Simulation summary

r2SCAN+rVV10 run on Ba3LaS6Y [R-3c], temp. 600 K finished: median mean free path (MFP) of heat-conducting phonons = 13 nm, κ-weighted median phonon speed = 2.4 km s⁻¹, thermal-conductivity-weighted median phonon lifetime = 5.0 ps
r²SCAN run on Nb2Co2GaBi [I-42d], at 600 K finished: median mean free path (MFP) of heat-conducting phonons = 28 nm, κ-weighted median phonon speed = 2.7 km s⁻¹, thermal-conductivity-weighted median phonon lifetime = 10 ps
r²SCAN run on YScN2 [R-3m], at 600 K finished: median mean free path (MFP) of heat-conducting phonons = 11 nm, κ-weighted median phonon speed = 4.0 km s⁻¹, thermal-conductivity-weighted median phonon lifetime = 2.5 ps
r2SCAN+rVV10 run on FPtSe2 [P-1], temp. 600 K finished: median mean free path (MFP) of heat-conducting phonons = 13 nm, κ-weighted median phonon speed = 2.1 km s⁻¹, thermal-conductivity-weighted median phonon lifetime = 5.8 ps
r²SCAN run on Ca2S4Zr [Pbam], temp. 300 K finished: median mean free path (MFP) of heat-conducting phonons = 9.9 nm, κ-weighted median phonon speed = 2.9 km s⁻¹, thermal-conductivity-weighted median phonon lifetime = 3.4 ps
r2SCAN+rVV10 run on ytterbium(II) bromide [Pbca], temp. 300 K finished: median mean free path (MFP) of heat-conducting phonons = 14 nm, κ-weighted median phonon speed = 1.4 km s⁻¹, thermal-conductivity-weighted median phonon lifetime = 9.7 ps
r²SCAN run on Au3Sb4Y3 [I-43d], temp. 600 K finished: median mean free path (MFP) of heat-conducting phonons = 23 nm, κ-weighted median phonon speed = 1.9 km s⁻¹, thermal-conductivity-weighted median phonon lifetime = 12 ps
r²SCAN run on ordered Hf0.75Zr0.25O2 [P1], temp. 300 K finished: median mean free path (MFP) of heat-conducting phonons = 52 nm, κ-weighted median phonon speed = 3.0 km s⁻¹, thermal-conductivity-weighted median phonon lifetime = 15 ps
r2SCAN+rVV10 run on S2SeSr3 [P-3m1], temp. 300 K finished: median mean free path (MFP) of heat-conducting phonons = 33 nm, κ-weighted median phonon speed = 2.3 km s⁻¹, thermal-conductivity-weighted median phonon lifetime = 13 ps
r²SCAN run on beta-diniobium carbide, temp. 600 K finished: median mean free path (MFP) of heat-conducting phonons = 42 nm, κ-weighted median phonon speed = 2.5 km s⁻¹, thermal-conductivity-weighted median phonon lifetime = 21 ps
r²SCAN run on MnS2Se2V2 [C2/m], temp. 300 K finished: median mean free path (MFP) of heat-conducting phonons = 21 nm, κ-weighted median phonon speed = 2.8 km s⁻¹, thermal-conductivity-weighted median phonon lifetime = 7.4 ps
r2SCAN+rVV10 run on AsCuK2 [Cmcm], temp. 300 K finished: median mean free path (MFP) of heat-conducting phonons = 12 nm, κ-weighted median phonon speed = 2.1 km s⁻¹, thermal-conductivity-weighted median phonon lifetime = 5.1 ps
r²SCAN run on Ba2O6SnTi [Fm-3m], temp. 600 K finished: median mean free path (MFP) of heat-conducting phonons = 18 nm, κ-weighted median phonon speed = 3.3 km s⁻¹, thermal-conductivity-weighted median phonon lifetime = 4.3 ps
r2SCAN+U run on CrO7SbY2 [Imma], temp. 300 K finished: median mean free path (MFP) of heat-conducting phonons = 36 nm, κ-weighted median phonon speed = 3.9 km s⁻¹, thermal-conductivity-weighted median phonon lifetime = 5.8 ps
r²SCAN run on CsO2Sm [P6_3/mmc], temp. 600 K finished: median mean free path (MFP) of heat-conducting phonons = 8.3 nm, κ-weighted median phonon speed = 2.4 km s⁻¹, thermal-conductivity-weighted median phonon lifetime = 3.7 ps
r2SCAN+U run on CaO6Si2V [C2/c], temp. 600 K finished: median mean free path (MFP) of heat-conducting phonons = 8.4 nm, κ-weighted median phonon speed = 3.7 km s⁻¹, thermal-conductivity-weighted median phonon lifetime = 2.2 ps
r2SCAN+rVV10 run on delta-zinc chloride, temp. 300 K finished: median mean free path (MFP) of heat-conducting phonons = 8.9 nm, κ-weighted median phonon speed = 1.5 km s⁻¹, thermal-conductivity-weighted median phonon lifetime = 5.4 ps
r²SCAN run on tritin tetroxide [P4_2/mbc], temp. 600 K finished: median mean free path (MFP) of heat-conducting phonons = 40 nm, κ-weighted median phonon speed = 2.2 km s⁻¹, thermal-conductivity-weighted median phonon lifetime = 15 ps
r²SCAN run on BaF7Ta [Pa-3], temp. 300 K finished: median mean free path (MFP) of heat-conducting phonons = 11 nm, κ-weighted median phonon speed = 1.7 km s⁻¹, thermal-conductivity-weighted median phonon lifetime = 5.1 ps
r2SCAN+rVV10 run on PtRb2Se2 [Immm], temp. 300 K finished: median mean free path (MFP) of heat-conducting phonons = 19 nm, κ-weighted median phonon speed = 1.8 km s⁻¹, thermal-conductivity-weighted median phonon lifetime = 9.4 ps
r²SCAN run on Ba2Gd(CO3)2F3 [Pbcn], at 300 K finished: median mean free path (MFP) of heat-conducting phonons = 21 nm, κ-weighted median phonon speed = 2.2 km s⁻¹, thermal-conductivity-weighted median phonon lifetime = 8.0 ps
r²SCAN run on CGeO7Y2 [P-1], temp. 600 K finished: median mean free path (MFP) of heat-conducting phonons = 7.9 nm, κ-weighted median phonon speed = 3.2 km s⁻¹, thermal-conductivity-weighted median phonon lifetime = 2.5 ps
r2SCAN+U run on Ni2O7Sc2 [Fd-3m], temp. 300 K finished: median mean free path (MFP) of heat-conducting phonons = 77 nm, κ-weighted median phonon speed = 5.0 km s⁻¹, thermal-conductivity-weighted median phonon lifetime = 13 ps
r2SCAN+U run on Ba4NiO8Sb [Cmmm], temp. 300 K finished: median mean free path (MFP) of heat-conducting phonons = 39 nm, κ-weighted median phonon speed = 2.6 km s⁻¹, thermal-conductivity-weighted median phonon lifetime = 13 ps